DFT results

Calculations on C11H8N4 [P21/m] with r²SCAN+rVV10 yield a nearest neighbours (C–H) of 1.08 Å, a nearest neighbours (C–N) of 1.17 Å and a nearest neighbours (C–C) of 1.35 Å.